Computed values

[DFT-r2SCAN] K3AgZn2Se4 in Cm, No. 8: volume of the unit cell (Z = 2) = 547.4 Å³
[SCAN] Cs3Sr in Pm-3m, No. 221: volume of the unit cell = 378.5 Å³, number of formula units Z = 1
[PET-MAD-S 1.6 (machine-learned potential)] TiMg in R-3m, No. 166: volume of the unit cell (hexagonal axes, 6 atoms) = 113.1 Å³, volume per atom = 18.85 Å³
[DFT-PBEsol] CoCu5Al6 in C2/m, No. 12: volume of the unit cell = 301.0 Å³, number of formula units Z = 2, volume per atom = 12.54 Å³
[DFT-r2SCAN] Sr6MgSi2 in Immm, No. 71: volume of the unit cell (36 atoms) = 1364 Å³, volume per atom = 37.89 Å³
[DFT-HSE06] cotunnite-type SrH2: volume of the unit cell = 178.0 Å³, number of atoms in the cell = 12
[DFT (LDA)] InGaSTe in P3m1, No. 156: volume of the unit cell = 217.6 Å³, number of formula units Z = 2
[r2SCAN+U] kanonaite (MnAlSiO5): volume of the unit cell (Z = 4) = 368.0 Å³
[DFT-PBEsol] Ba2IrAuGe in P4/nmm, No. 129: volume of the unit cell (Z = 2) = 299.6 Å³
[DFT-PBEsol] In3Se in R-3m, No. 166: volume of the unit cell (hexagonal axes) = 310.9 Å³, number of formula units Z = 3, volume per atom = 25.91 Å³
[DFT-PBE] MnSb2Te4 in R-3m, No. 166: volume of the unit cell (hexagonal axes) = 665.3 Å³, number of formula units Z = 3
[DFT-r2SCAN] Mg2HgZn3O6 in P3m1, No. 156: volume of the unit cell (Z = 1) = 150.9 Å³